{"formula": "trigonal Ba1 O6 Pd1 Te1", "sg": "No. 149", "case": "O_i defect", "xc": "r2SCAN with HSE06 band edges", "PL band width W(300 K) for electron capture by the +1 state [eV]": 0.61}
{"formula": "hexagonal indium gallium sulfide InGaS3", "sg": "No. 169", "case": "+2% biaxial strain in the (0001) plane", "xc": "r²SCAN", "atomic volume [Å^3/atom]": 24.5}
{"formula": "orthorhombic potassium hypochromate (K3CrO4)", "sg": "No. 42", "xc": "r2SCAN+U", "nearest-neighbour Cr–O distance [Å]": 1.70, "nearest-neighbour K–O distance [Å]": 2.60}
{"formula": "tetragonal O6 P4 S4", "sg": "No. 120", "xc": "r2SCAN+rVV10", "formation energy relative to the convex hull [meV/atom]": 29, "atomization energy per atom [eV atom⁻¹]": 4.47, "density [g/cm^3]": 2.18}
{"formula": "tetragonal intermetallic Y2NiZn", "sg": "No. 123", "xc": "HSE06", "frequency of the lowest Γ-point optical mode (negative values denote imaginary frequencies) [cm^-1]": 92.90}
{"formula": "Na4AlInI6", "sg": "C2/m", "xc": "OFR2", "atomic volume [Å^3/atom]": 34.3}
{"formula": "sapphire (aluminum oxide)", "case": "Be_Al defect", "xc": "r2SCAN with HSE06 band edges", "PL band width W(300 K) for electron capture by the 0 state [eV]": 0.83}
{"formula": "orthorhombic intermetallic Zr5TiZn6", "sg": "No. 65", "case": "neutral V_Zr defect (site 3 of 3), 36-atom cell, from the pure elements", "xc": "PET-OMat-S (machine-learned potential)", "formation energy [eV]": 1.79}
{"formula": "orthorhombic lithium iridium oxide Li3IrO4", "sg": "No. 65", "xc": "PBEsol", "remark": "not the ground state", "polycrystalline transverse sound velocity [km/s]": 2.831, "Debye temperature (elastic) [K]": 452.3}
{"formula": "triclinic intermetallic HfPd4Au2", "sg": "No. 1", "xc": "r²SCAN", "formation energy from the elements [eV atom⁻¹]": -0.52}
{"formula": "ScGa2N3", "sg": "Cmc21", "case": "Cd substituting for Ga (site 2 of 2), 1 in 8", "xc": "vdW-DF-cx", "calculated largest spacing between adjacent energy levels near the Fermi level [eV]": 2.046, "calculated occupied-unoccupied gap [eV]": 0.000}
{"formula": "monoclinic B2 Ca1 O6 Te1", "sg": "No. 14", "xc": "r²SCAN", "formation energy from the elements [eV atom⁻¹]": -2.31}
{"formula": "trigonal As2 Fr1 O8 Sb1", "sg": "No. 147", "xc": "r²SCAN", "⟨q_Bader⟩(Fr) [e]": 0.93, "⟨q_Bader⟩(Sb) [e]": 3.20, "⟨q_Bader⟩(As) [e]": 2.85, "⟨q_Bader⟩(O) [e]": -1.23}
{"formula": "MgMn2GeO6", "sg": "R3", "xc": "r²SCAN", "cell length a [Å]": 4.977, "lattice parameter c [Å]": 13.87, "density [g/cm^3]": 5.069, "avg. NN distance rNN [Å]": 1.915}
{"formula": "cubic lanthanum manganese tin carbide La21Mn8Sn7C12", "sg": "No. 225", "xc": "r²SCAN", "compression modulus [GPa]": 62}
{"formula": "tetragonal intermetallic Ba2Mg3AlSn4", "sg": "No. 115", "xc": "r²SCAN", "C11 [GPa]": 61.2, "C12 [GPa]": 38.0, "C13 [GPa]": 25.3, "C33 [GPa]": 79.6, "C44 [GPa]": 29.3, "C66 [GPa]": 21.6}
{"formula": "monolayer α-In2Se3 (octahedral In down) on Td-MoTe2", "xc": "r2SCAN+rVV10", "unrelaxed separation energy per unit area [J m⁻²]": 0.276, "interfacial separation d_int [Å]": 3.276, "WF of the contact [eV]": 4.715, "vacuum level shift on adding the 2D layer [eV]": -0.797}
{"formula": "monoclinic lithium manganese oxide Li25MnO13", "sg": "No. 12", "xc": "HSE06", "calculated direct band gap [eV]": 2.30, "density [g/cm^3]": 2.21, "formation energy ΔEcp relative to the most competing phases [meV/atom]": 71}
{"formula": "YSc2ZrN4", "sg": "R3m", "xc": "r²SCAN", "principal EFG component Vzz at the Y site [×10²¹ V/m²]": -3.88, "asymmetry parameter η of the Y EFG tensor": 0.00, "principal EFG component Vzz at the Zr site [×10²¹ V/m²]": 0.22, "asymmetry parameter η of the Zr EFG tensor": 0.00, "unsigned quadrupole coupling constant (QCC) of Zr [MHz]": 0.950, "max. NQR freq. (Zr) [MHz]": 0.285}
{"formula": "cubic B6 O12 Te1 Zn4", "sg": "No. 217", "xc": "r²SCAN", "frequency of the strongest IR mode [cm^-1]": 858, "integrated intensity of the strongest infrared absorption band [km/mol]": 13214, "combined IR intensity of all vibrational modes [km/mol]": 21561, "max. polar LO freq. [cm^-1]": 1118}
{"formula": "Tl2PuI4Br2", "sg": "C2/m", "xc": "r2SCAN+rVV10", "atomic volume [Å^3/atom]": 38.9}
{"formula": "tetragonal intermetallic ScZr2Zn3", "sg": "No. 123", "case": "(101) slab, 12.4 Å film", "xc": "r²SCAN", "electron work function [eV]": 3.58}
{"formula": "hexagonal lanthanum copper oxide LaCuO2", "sg": "No. 194", "xc": "PBEsol", "Hill-averaged shear modulus GH [GPa]": 26.23, "Young's modulus (Voigt–Reuss–Hill average) [GPa]": 72.94, "C11 [GPa]": 164.5, "C12 [GPa]": 72.23, "C13 [GPa]": 80.81, "C33 [GPa]": 207.8}
{"formula": "Ru4O3F9", "sg": "P1", "xc": "r²SCAN", "C24 [GPa]": 19.0, "C25 [GPa]": -1.6, "C26 [GPa]": -6.0, "C34 [GPa]": -8.1, "C35 [GPa]": 5.0, "C36 [GPa]": -1.2}